First-principles data

crystal	symmetry	functional	result
Tm2CuB4O10	P2_1/c, no. 14	DFT-r2SCAN	cell volume (Z = 2) 300.2 Å³
Si-I	-	DFT-PBEsol	cell volume (8 atoms) 160.7 Å³
Ba2AlSbO6	Fm-3m, no. 225	DFT-r2SCAN	volume of the conventional unit cell (Z = 4) 506.8 Å³
Ta5Rh	Cmmm	optB88-vdW	unit cell volume (Z = 2) 208.4 Å³
C8H8N4O2	P-1, no. 2	r2SCAN+rVV10	volume of the conventional unit cell (Z = 2) 381.9 Å³
wurtzite-stannite Cu2HgSiS4	-	DFT-r2SCAN	unit-cell volume 307.5 Å³; number of formula units Z 2
Ir3Pt2Al5	P4/mmm, no. 123	DFT-r2SCAN	volume of the unit cell (Z = 1) 138.5 Å³
HfZr2N	C2, no. 5	r2SCAN+SOC	unit-cell volume (16 atoms) 287.7 Å³; volume per atom 17.98 Å³
Ru2VO6	P2_1/c, no. 14	r2SCAN+U	conventional cell volume (Z = 2) 185.8 Å³; volume per atom 10.32 Å³
Fe3GaSb2	P6/mmm, no. 191	DFT-HSE06	unit cell volume 110.7 Å³; number of formula units Z 1
VIr3	Pmmn, no. 59	DFT-r2SCAN	cell volume (8 atoms) 110.4 Å³
TiSnS4	P-3m1, no. 164	DFT (LDA)	unit cell volume (Z = 1) 118.4 Å³